DFT results

DFT (r2SCAN) predicts that tetragonal Hg10Pt3Cs4 (space group I4/mmm, tetragonal) has a conventional cell volume (Z = 2) of 1169 Å³.
DFT (PBEsol) gives tetragonal Cs2SCl4Br2 (space group I4/mmm, tetragonal) a conventional cell volume of 547.1 Å³ and a number of formula units Z of 2.
PET-MAD-S 1.6+D3(BJ) (machine-learned potential) predicts that monoclinic Bi2Sb2Se3S3 (space group Cm, monoclinic) has a conventional cell volume (20 atoms) of 529.1 Å³.
DFT (r2SCAN) gives trigonal Zn2AlSrSi2 (space group P-3m1, trigonal) a conventional cell volume of 115.0 Å³, a number of formula units Z of 1 and a volume per atom of 19.16 Å³.
DFT (r2SCAN) predicts that CsCl-type AgLa (space group Pm-3m, cubic) has a conventional cell volume (Z = 1) of 55.60 Å³.
DFT (r2SCAN) gives cubic MgRb6Si8 (space group Pa-3, cubic) a conventional cell volume (60 atoms) of 2235 Å³.
DFT (r2SCAN) predicts that hexagonal Cu11Ir (space group P-62m, hexagonal) has a conventional cell volume of 141.8 Å³ and a number of atoms in the cell of 12.
TPSS predicts that Ba2CuInO3S (space group P4/nmm) (remark: doubtful: the cell isn't fully relaxed) has a conventional cell volume of 285.4 Å³ and a number of atoms in the cell of 16.
r2SCAN+rVV10 predicts that orthorhombic Pt5Cr (space group Cmmm, orthorhombic) has a conventional cell volume of 177.6 Å³ and a number of formula units Z of 2.
rev-vdW-DF2 gives tetragonal Sn2InPdBa (space group I4mm, tetragonal) a conventional cell volume of 271.7 Å³ and a number of formula units Z of 2.
DFT-LDA gives tetragonal niobium monoboride (NbB) (space group I4/mmm, tetragonal) a conventional cell volume (Z = 2) of 47.11 Å³.
HISS gives tetragonal CaMgTe2 (space group P4/mmm, tetragonal) a conventional cell volume (Z = 1) of 118.1 Å³.
r2SCAN+U predicts that tetragonal NiAgK2F6 (space group P4/mbm, tetragonal) has a conventional cell volume (20 atoms) of 286.6 Å³ and a volume per atom of 14.33 Å³.
DFT (r2SCAN) gives orthorhombic ZnCe2SrN4 (space group Cmcm, orthorhombic) a conventional cell volume (Z = 4) of 498.9 Å³.
rVV10 gives monoclinic Cd4Br5Cl3 (space group Pm, monoclinic) a conventional cell volume of 335.5 Å³ and a number of atoms in the cell of 12.
SCAN+rVV10 gives monoclinic KC2N2I (space group C2/m, monoclinic) a conventional cell volume (12 atoms) of 281.2 Å³.
DFT (r2SCAN) gives trigonal CSi3 (space group P3m1, trigonal) a conventional cell volume of 58.84 Å³ and a number of atoms in the cell of 4.
DFT (PBEsol) gives tetragonal Ni2PtPdGeSi (space group P4mm, tetragonal) a conventional cell volume of 77.36 Å³, a number of formula units Z of 1 and a volume per atom of 12.89 Å³.
AM05 predicts that hexagonal HfSiC2 (space group P6_3mc, hexagonal) has a conventional cell volume (8 atoms) of 104.3 Å³.
r2SCAN+rVV10 predicts that tetragonal Si13Se2 (space group P-4m2, tetragonal) has a conventional cell volume of 318.4 Å³ and a number of atoms in the cell of 15.
PBE+U predicts that orthorhombic MnTlNaO4 (space group Cmcm, orthorhombic) has a conventional cell volume of 400.1 Å³ and a number of atoms in the cell of 28.
DFT (PBEsol) gives monoclinic Cd3PbSe2S2 (space group C2, monoclinic) a conventional cell volume (Z = 2) of 451.0 Å³.
DFT (PBEsol) gives hexagonal barium zirconium sulfide (BaZrS3) (space group P6_3/mmc, hexagonal) a conventional cell volume of 249.2 Å³ and a number of formula units Z of 2.
hybrid DFT (HSE06) predicts that rock-salt GaN (space group Fm-3m) has a conventional cell volume of 74.57 Å³, a number of formula units Z of 4 and a volume per atom of 9.321 Å³.